Computed values

| formula | symmetry | system | method | remark | result |
|---|---|---|---|---|---|
| AlCV2 | R-3m | - | DFT (PBEsol) | - | lowest optical-branch frequency at the BZ center (negative for an imaginary mode) 177.0 cm⁻¹ |
| AlGa5N2P4 | P3m1 | (11-20)-plane biaxial strain: +1.6% | SG4 | - | lowest optical-branch frequency at the BZ center (negative for an imaginary mode) 48.79 cm⁻¹ |
| C3Ge5 | Cm | (001)-plane biaxial strain: -1% | PET-OMat-S (machine-learned potential) | - | lowest optical-branch frequency at the BZ center (negative for an imaginary mode) 79.78 cm⁻¹ |
| Bi2BrInO4 | P4/mmm | - | DFT-LDA | - | lowest optical-branch frequency at the BZ center (negative for an imaginary mode) 43.55 cm⁻¹ |
| SSe | P1 | - | PET-MAD-S 1.6+D3(BJ) (machine-learned potential) | doubtful: it relaxed to a cell whose proportions differ from the given one's by over 8% | lowest optical-branch frequency at the BZ center (negative for an imaginary mode) 56.76 cm⁻¹ |
| Au4LaSn | P6/mmm | - | DFT (PBEsol) | - | lowest optical-branch frequency at the BZ center (negative for an imaginary mode) 25.38 cm⁻¹ |
| Ga3AlP2As2 | R3m | - | DFT (PBEsol) | - | lowest optical-branch frequency at the BZ center (negative for an imaginary mode) 53.56 cm⁻¹; κl,avg (300 K) 30.40 W/mK; phonon thermal conductivity perpendicular to the c-axis at room temperature 34.74 W/mK; orientation-averaged phonon thermal conductivity at room temperature for isotopically pure material 31.16 W/mK |
| Al4NAs2Sb | I-4 | - | BEEF-vdW | - | lowest optical-branch frequency at the BZ center (negative for an imaginary mode) 103.3 cm⁻¹ |
| Cd2MgS4Zn | R3m | - | DFT (PBEsol) | - | lowest optical-branch frequency at the BZ center (negative for an imaginary mode) 35.42 cm⁻¹ |
| BIn3P4 | R3m | cell parameters taken from Ga3BP4 | PET-MAD-S 1.6 (machine-learned potential) | - | lowest optical-branch frequency at the BZ center (negative for an imaginary mode) -42.20 cm⁻¹ |
| CaGaMgZn2 | I-4m2 | - | DFT (PBEsol) | - | lowest optical-branch frequency at the BZ center (negative for an imaginary mode) 97.05 cm⁻¹ |
| CdTi2 | I4/mmm | - | DFT (PBEsol) | - | lowest optical-branch frequency at the BZ center (negative for an imaginary mode) 108.9 cm⁻¹ |
| BiFO2Pb | P2_1/m | ε_[001] = +1.5%, uniaxial | DFT (PBEsol) | - | lowest optical-branch frequency at the BZ center (negative for an imaginary mode) 56.87 cm⁻¹; average ε∞ 5.055; directionally averaged long-wavelength refractive index 2.248 |
| Ge2Ni2Sc | I4/mmm | - | DFT (r2SCAN) | - | lowest optical-branch frequency at the BZ center (negative for an imaginary mode) 102.8 cm⁻¹ |
| antiperovskite AlCGd3 | - | (001)-plane biaxial strain: -1.2% | hybrid DFT (HSE06) | - | lowest optical-branch frequency at the BZ center (negative for an imaginary mode) 65.18 cm⁻¹ |
| LuTaN2 | P63/mmc | - | DFT (r2SCAN) | - | lowest optical-branch frequency at the BZ center (negative for an imaginary mode) 86.75 cm⁻¹ |
| Br2HY | P6_3/mmc | (0001)-plane biaxial strain: +2.4% | rVV10 | - | lowest optical-branch frequency at the BZ center (negative for an imaginary mode) 21.43 cm⁻¹ |
| L12 Ni3Ti | Pm-3m | - | HSE12s | - | lowest optical-branch frequency at the BZ center (negative for an imaginary mode) 182.2 cm⁻¹ |
| Na3ReO4 | Imm2 | - | DFT (PBEsol) | - | lowest optical-branch frequency at the BZ center (negative for an imaginary mode) -90.33 cm⁻¹; average ε∞ 3.314; directionally averaged long-wavelength refractive index 1.821 |
| L12 CrPd3 | Pm-3m | - | HSEsol | not the ground state | lowest optical-branch frequency at the BZ center (negative for an imaginary mode) 143.5 cm⁻¹ |
| SnGe | C2/m | at 6 GPa | PET-OMat-S (machine-learned potential) | - | lowest optical-branch frequency at the BZ center (negative for an imaginary mode) 28.83 cm⁻¹ |
| CuTl3Sb2Te2 | P-4m2 | - | PET-OMAD-S (machine-learned potential) | - | lowest optical-branch frequency at the BZ center (negative for an imaginary mode) 22.62 cm⁻¹ |
| Be4S3O | P-43m | - | DFT (r2SCAN) | - | lowest optical-branch frequency at the BZ center (negative for an imaginary mode) 255.5 cm⁻¹; average ε∞ 4.793; directionally averaged long-wavelength refractive index 2.189; birefringence (ne − no) 0.000 |
| S5SeSr6 | C2/m | (001)-plane biaxial strain: +2.25% | MACE-MPA-0 (machine-learned potential) | - | lowest optical-branch frequency at the BZ center (negative for an imaginary mode) 83.04 cm⁻¹ |